crystal; space group; theory; result
Zn4Cd3S6Se; R3m, #160; PBEsol; "cell volume (hexagonal axes) 921.1 Å³; number of formula units Z 3; volume per atom 21.93 Å³"
W3Mo; Fm-3m, #225; optB88-vdW; "unit cell volume 256.1 Å³; number of atoms in the cell 16"
Au2Cu3; C2/m; PBEsol; unit cell volume (10 atoms) 137.6 Å³
ZrN; P63/mmc; PET-OMAD-S (machine-learned potential); unit cell volume (4 atoms) 46.93 Å³
Ca2Ge3O8; C2/m, #12; r2SCAN; unit-cell volume (Z = 2) 302.6 Å³
TaLaPb2O6; R-3, #148; vdW-DF-C09; "unit cell volume (hexagonal axes) 462.4 Å³; number of formula units Z 3"
NiAu2F5; Cmcm, #63; PBE+U; "unit-cell volume 465.0 Å³; number of atoms in the cell 32; volume per atom 14.53 Å³"
cobalt cyanamide; P63/mmc, #194; LDA; "unit-cell volume 66.19 Å³; number of formula units Z 2"
LaAsTe; Pnma; r2SCAN; "conventional cell volume (Z = 4) 350.4 Å³; volume per atom 29.20 Å³"
KLiO; F-43m; PBEsol; "unit-cell volume 192.5 Å³; number of atoms in the cell 12; volume per atom 16.04 Å³"
CoZrGe; Pnma, #62; r2SCAN; "unit cell volume 184.1 Å³; number of atoms in the cell 12"
calcium difluoride; P42/mnm, #136; PET-OMAD-S (machine-learned potential); unit cell volume (6 atoms) 94.03 Å³